Calculations on Cd6O10Pr2 (space group P21/c, monoclinic) with r2SCAN yield a unit-cell volume (Z = 2) of 553.7 Å³.
With r2SCAN, we obtain for Mn4Pd3Pt (space group I4/mmm, tetragonal) a cell volume V of 234.9 Å³, a number of atoms in the cell of 16 and a volume per atom of 14.68 Å³.
With PBE, we obtain for Cu2KSe4Ta (space group Ama2, orthorhombic) a unit-cell volume of 872.0 Å³, a number of formula units Z of 4 and a volume per atom of 27.25 Å³.
With vdW-DF2, we obtain for K2Au2SnS4 (space group P-1) a cell volume V (18 atoms) of 535.1 Å³.
Calculations on AgHTe (space group P21/m, monoclinic) with r2SCAN50+SOC (remark: doubtful: it relaxed to a cell whose proportions differ from the given one's by over 8%) yield a cell volume V (6 atoms) of 141.4 Å³.
Calculations on Cl6Mg2Pb (space group P-31m, trigonal) with HSE06 yield a unit cell volume of 228.6 Å³, a number of formula units Z of 1 and a volume per atom of 25.40 Å³.
With r2SCAN, we obtain for AuCaHg3 (space group I4mm, tetragonal) a unit cell volume of 247.6 Å³, a number of formula units Z of 2 and a volume per atom of 24.76 Å³.
Calculations on Mn5O8 (space group C2/m, monoclinic) with r2SCAN+U yield a cell volume of 275.3 Å³ and a number of formula units Z of 2.
Calculations on Ba2CdF6 (space group I4/mmm, tetragonal) with vdW-DF2 yield a unit-cell volume of 312.7 Å³ and a number of formula units Z of 2.
Calculations on BiSr (space group Cmcm, orthorhombic) with MACE-MPA-0 (machine-learned potential) (remark: doubtful: it relaxed to a cell whose proportions differ from the given one's by over 8%) yield a volume of the conventional unit cell (Z = 4) of 310.5 Å³ and a volume per atom of 38.81 Å³.
With r2SCAN-L, we obtain for FeNaP (space group P4/nmm, tetragonal) a cell volume V (Z = 2) of 94.44 Å³.
With PBEsol, we obtain for Pd5Ti3 (space group P4/mmm, tetragonal) a unit cell volume (Z = 1) of 120.3 Å³ and a volume per atom of 15.04 Å³.
With r2SCAN+rVV10, we obtain for As7HgNaO18 (space group R3m, rhombohedral) a cell volume (hexagonal axes, Z = 3) of 914.5 Å³ and a volume per atom of 11.29 Å³.
With r2SCAN, we obtain for AgLa4Pd (space group P4/mcc, tetragonal) a cell volume (Z = 2) of 366.8 Å³.
With MACE-MPA-0 (machine-learned potential), we obtain for AlBi2O6Ru (space group R-3, rhombohedral) a unit cell volume (hexagonal axes) of 362.0 Å³ and a number of atoms in the cell of 30.
Calculations on Ag2Cr2SnS6 (space group C2) with PBEsol yield a volume of the unit cell (44 atoms) of 948.1 Å³ and a volume per atom of 21.55 Å³.
With rVV10, we obtain for PtS2Se2Sn (space group P3m1, trigonal) a unit cell volume of 136.5 Å³ and a number of atoms in the cell of 6.
With r2SCAN+rVV10, we obtain for D022-GaMn3 (space group I4/mmm, tetragonal) a volume of the conventional unit cell of 104.9 Å³, a number of formula units Z of 2 and a volume per atom of 13.11 Å³.
With r2SCAN, we obtain for GaTb2Tc3 (space group R-3m, rhombohedral) a cell volume (hexagonal axes) of 328.7 Å³ and a number of atoms in the cell of 18.
With PBE+D3(BJ), we obtain for As3B2In (space group P-6m2, hexagonal) a volume of the conventional unit cell of 219.6 Å³ and a number of formula units Z of 2.
With MACE-MPA-0 (machine-learned potential), we obtain for ordered Ba0.5Sr0.5HgP (space group P-3m1, trigonal) a unit cell volume of 170.1 Å³ and a number of atoms in the cell of 6.
Calculations on Na3LaCl6 (space group R-3) with r2SCAN yield a unit-cell volume (hexagonal axes) of 849.2 Å³ and a number of formula units Z of 3.
Calculations on AuPt2Zn3 (space group P4/mmm, tetragonal) with OFR2 yield a cell volume V of 87.06 Å³ and a number of formula units Z of 1.
Calculations on Pd2SnTh2 (space group Immm, orthorhombic) with r2SCAN yield a volume of the unit cell (Z = 2) of 237.7 Å³ and a volume per atom of 23.77 Å³.